Computed values

Li₂GaRhO₄ (space group No. 10)
functional: DFT-PBEsol
calculated band gap: 1.43 eV